According to r2SCAN+rVV10, rhombohedral SrLaTeSe [R3m, no. 160] has a reflectance trough wavelength of 530 nm and a minimum reflectance of the dip of 12 %.

At the DFT (r2SCAN) level, Cd2Si(P2O7)2 [C2/c] shows an electron effective mass m_n* (density of states) of 0.56 m₀, a N_c at 300 K of 1.1e+19 cm⁻³, an energy separation to the next conduction band of 0.79 eV, a m_h* of 11 m₀, a m_dh* of 14 m₀ and an effective density of states at the valence band edge at 300 K of 1.3e+21 cm⁻³.

According to DFT (r2SCAN), rhombohedral Mg₃TeO₆ [R-3, no. 148] has a density of 4.47 g/cc, an E_compound − E_competing phases of -49 meV per atom and a cohesive energy of 4.78 eV/atom. Experimentally, Mg3TeO6 (R-3) has a density of 4.47 g/cm³ (rhombohedral Mg3TeO6 type, X-ray density).

At the r2SCAN+rVV10 level, amorphous Hf76Al19Nb5 oxide (remark: a learned potential made the glass) shows an average Born effective charge of Al of 3.03 e, an average Born effective charge of Hf of 4.97 e, an average Born effective charge of Nb of 5.53 e and an average Born effective charge of O of -2.40 e.

At the DFT (r2SCAN) level, Y2NiRu [Fm-3m] shows an electronic DOS at the Fermi energy of 0.35 per eV per atom.

According to r2SCAN+rVV10, trigonal Ba₃P₂ [P-3m1, no. 164] has a Ba–P nearest-neighbor distance of 3.20 angstrom.

At the DFT (r2SCAN) level, AuAsO4 [I-4] shows a theoretical energy gap of 2.31 eV.

At the DFT (r2SCAN) level, tetragonal SrScAg₂ [P4/mmm, no. 123] shows an interband ε_2 at 3 eV of 6.3 and an interband ε_2 at 5 eV of 4.7.

According to DFT (r2SCAN), tetragonal Rb₂TlAlO₄ [I-4, no. 82] has an electron effective mass m_n* (density of states) of 0.51 m₀, a N_c at 300 K of 9.2e+18 cm⁻³, an energy separation to the next conduction band of 3.94 eV, a m_h* of 10 m₀, a m_dh* of 20 m₀ and an effective density of states at the valence band edge at 300 K of 2.3e+21 cm⁻³.

According to r2SCAN+rVV10, triclinic KHfCl₁₄ [P1, no. 1] has a total spin magnetization with SOC of 1.00 μB per formula unit.

According to r2SCAN+rVV10 with HSE06 band edges, the gallium(II) sulfide/bismuth triiodide vdW heterojunction (remark: this method failed a lab check: barrier for holes) has a band offset VBM(bottom layer) − VBM(top layer) of 0.00882 eV.

According to DFT (r2SCAN), tetragonal ScAg₂Sb [P4/mmm, no. 123] has a scandium 3d occupation number per atom of 2.0, a mean energy of the filled scandium 3d states measured from the Fermi level of -2.19 eV, a silver 4d occupation number per atom of 9.8, a mean energy of the filled silver 4d states measured from the Fermi level of -4.96 eV, an antimony 5s occupation number per atom of 1.7 and a mean energy of the filled antimony 5s states measured from the Fermi level of -9.92 eV.

At the DFT (r2SCAN) level, tetragonal InGa₃P₂Sb₂ [P-4m2, no. 115] (-2% biaxial strain parallel to (001)) shows a theoretical E_g (direct) of 0.433 eV.

According to DFT (r2SCAN), a film of pentatitanium trisilicide on AlGaSb₂(001) has an interface energy of 0.990 J/m^2.

At the r2SCAN+rVV10 level, glassy silicon-carbon-hydrogen (29 at.% Si, 38 at.% C and 33 at.% H, density 2.379 g/cm³) (remark: a learned potential made the glass) shows a constant-volume specific heat (harmonic approximation, 100 K) of 0.184 J/g·K, a constant-volume specific heat (harmonic approximation, 150 K) of 0.361 J/g·K, a constant-volume specific heat (harmonic approximation, 200 K) of 0.539 J/g·K, a constant-volume specific heat (harmonic approximation, 250 K) of 0.707 J/g·K, a constant-volume specific heat (harmonic approximation, 300 K) of 0.856 J/g·K and a constant-volume specific heat (harmonic approximation, 400 K) of 1.09 J/g·K.

At the PBEsol+DMFT level, a (001)-oriented tetragonal Rh₂MoO₆ surface [P4₂/mnm, no. 136] (9.0 Å thick layer) shows a largest persistent d-electron local moment in the paramagnet of 0.040 μ_B and a largest instantaneous d-shell moment m_inst of 1.540 μ_B.

According to DFT (r2SCAN), hexagonal Cs₃Al₂F₉ [P6₃/mmc, no. 194] (for T = 300 K) has a force from third-order IFCs as % of that from second-order IFCs at classical thermal displacements of 19, a 100 × τ_4ph⁻¹/τ_total⁻¹ for heat-carrying modes of 15 and a percentage contribution of tunneling to thermal conductivity of 22.

At the r2SCAN+U level, monoclinic Cr₃Sb(PO₄)₄ [Pm, no. 6] shows a conduction-band effective mass of 5.20 m₀.

At the r2SCAN with hybrid band edges level, an amorphous Si₀.₈Ti₀.₂O₂/4H-SiC gate stack (remark: a learned potential made the glass) shows a band offset VBM(semiconductor) − VBM(insulator) of 2.98 eV.

At the DFT (r2SCAN) level, tetragonal SrCa₃Y₂Hf₈Cu₃Te₆ [I4/mmm, no. 139] shows an E_compound − E_competing phases of 39 meV per atom.

At the DFT (r2SCAN) level, monoclinic Sr₄Mg₃Ag₂ [C2/m, no. 12] shows a mean Bader atomic volume of strontium of 28.3 Å³, a mean Bader atomic volume of magnesium of 30.6 Å³ and a mean Bader atomic volume of silver of 48.8 Å³.

According to DFT (r2SCAN), Ca2Zn5Si3 [P-4m2] has an E_f of -0.24 eV/atom.

According to MACE-MPA-0 (a learned potential that was trained on PBE), at its own relaxed structure and not DFT's, Nb2C [Pnma] has an E_f of -0.48 eV/atom. Measurements on Nb2C (phase not stated) find a formation enthalpy of -194.97 kJ/mol (298 K).

According to DFT (r2SCAN), monoclinic Sc₂Pt₂GeSi₃ [Cm, no. 8] has a germanium 4p occupation number per atom of 2.9, a mean energy of the filled germanium 4p states measured from the Fermi level of -4.05 eV, a silicon 3p occupation number per atom of 2.9 and a mean energy of the filled silicon 3p states measured from the Fermi level of -4.41 eV.